Crystal & Space group & Theory & Percentage of the positive CTE contribution offset by negative-Grüneisen modes at 300 K (r2SCAN) [%] \\
\hline
Rb$_2$ZnBe$_2$Te$_4$ & Ibam & r2SCAN+rVV10 & 0.00 \\